Computed values

According to r2SCAN+rVV10, TaO2I (space group Cmcm) has a heat of formation of -2.32 eV atom⁻¹.
At the r2SCAN level, LiLaTa$_{2}$O$_{7}$ (lithium lanthanum tantalum oxide) (space group No. 119) shows a magnetization M of 0.00 μ_B/atom.
At the LDA level, ZrNb$_{3}$C$_{4}$ (zirconium niobium carbide) (space group No. 221) (remark: doubtful) shows a mixing energy relative to ZrC and NbC in the Fm$\bar{3}$m structure of -4.386 meV per atom.
At the r2SCAN+rVV10 level, Rb$_{3}$TlCl$_{4}$ (rubidium thallium chloride) (space group No. 229) shows an energy gain upon hole self-trapping of 0.46 eV and a single-particle level of the hole polaron measured from the VBM of 1.92 eV.
At the r2SCAN level, β-cristobalite SiO2 (space group I-42d) (+1.5% biaxial strain in the (001) plane) shows a length of lattice vector a of 5.039 angstrom, a lattice constant c of 7.289 angstrom, a mass density of 2.156 g cm⁻³, a mean nearest-neighbour distance of 1.612 angstrom, a smallest first-neighbour distance of silicon of 1.612 angstrom and a d$_{max}$ from Si to its first coordination shell of 1.612 angstrom. As measured, unstrained SiO2 (hexagonal) has a density of 2650 kg/m³ (298 K). As measured, unstrained SiO2 (β-cristobalite, I-42d) has a = 5.07, c = 7.17 Å.
At the r2SCAN level, rh-In$_{2}$O$_{3}$ shows a high-frequency dielectric constant of 4.47, a minimum optical phonon frequency at q = 0 of 128 cm-1 and a frequency of the highest optical mode at the Γ point (LO–TO splitting included) of 611 cm-1. Experiment gives In2O3 (Ia-3) an electronic permittivity of 3.95.
At the PBEsol level, TaNb$_{3}$Ru$_{4}$Sb$_{4}$ (tantalum niobium ruthenium antimonide) (space group No. 215) shows a longitudinal sound velocity v$_{l}$ (polycrystalline) of 5.400 km/s, a transverse sound velocity v$_{t}$ of the polycrystalline aggregate of 2.723 km/s and an elastic Debye temperature θ$_{D}$ of 339.9 K.
At the r2SCAN+rVV10 level, Cs$_{3}$Zn$_{4}$Sb$_{5}$O$_{18}$ (space group No. 12) shows a mass density of 5.55 g cm⁻³, a decomposition energy (negative if stable) of 78 meV per atom and a cohesive energy of the solid of 4.14 eV atom⁻¹.